Simulation summary

Q: What does diffusion Monte Carlo on cohesion (with LDA's fixed nodes, against r2SCAN+rVV10) give for KSrCl3 (space group R-3)?
A: The correction by diffusion Monte Carlo to the cohesive energy is -0.09 eV per atom.